Computed values

## rhombohedral Tl4C2Ge in R3m
DFT (LDA) results
volume of the conventional unit cell (hexagonal axes, 21 atoms): 457.7 Å³

## AuAs3O8 in C2/m
AM05 results
remark: doubtful: it relaxed to a cell whose proportions differ from the given one's by over 8%
unit-cell volume: 338.4 Å³
number of formula units Z: 2

## tetragonal Cd4Te2SeS in I-42m
r²SCAN+rVV10 results
volume of the unit cell: 487.2 Å³
number of formula units Z: 2
volume per atom: 30.45 Å³

## monoclinic InBiO2 in C2/c
MACE-MPA-0 (machine-learned potential) results
unit-cell volume (16 atoms): 273.0 Å³